DFT results

glassy Nb2O5, H_O center, average over sites, Fermi level at the valence band maximum, referenced to the H2 and O2 molecules / r2SCAN meta-GGA (remark: the same calculation in HSE06 failed its lab check; a learned potential made the glass) / formation energy in charge state +1: 1.27 eV / formation energy in charge state 0: 4.43 eV / formation energy in charge state -1: 7.36 eV